Simulation summary

Within DFT (r2SCAN), Pd<sub>4</sub>Pr<sub>3</sub>Ge<sub>4</sub> in Immm (remark: 4f moments left out) is found to have a net spin moment of 0.00 Bohr magnetons per atom.

Al<sub>3</sub>PtFe<sub>2</sub> in P4/mmm (-2% uniaxial strain along [100]) was studied in SOGGA, where its net spin moment equals 0.09 Bohr magnetons per atom.

Within hybrid DFT (HSE06), PtPd<sub>5</sub>V<sub>2</sub> in I4/mmm (remark: not the ground state) is found to have a net spin moment of 0.41 Bohr magnetons per atom.

Within DFT-PBEsol, Ni<sub>3</sub>Ag<sub>2</sub>Co<sub>3</sub> in P3m1 is found to have a net spin moment of 0.84 Bohr magnetons per atom.

Sc<sub>2</sub>SbTe in R-3m was studied in DFT (r2SCAN), where its net spin moment equals 0.00 Bohr magnetons per atom.

Within r2SCAN+U, W<sub>2</sub>Ca<sub>3</sub>Si<sub>3</sub>O<sub>12</sub> in Ia-3d is found to have a net spin moment of 0.00 Bohr magnetons per atom.

Within r2SCAN+rVV10, CrGa<sub>3</sub>Te<sub>6</sub> in P-1 is found to have a net spin moment of 0.00 Bohr magnetons per atom.

Within DFT (r2SCAN), Au<sub>2</sub>Ba<sub>6</sub>N in P2<sub>1</sub>/c is found to have a net spin moment of 0.06 Bohr magnetons per atom.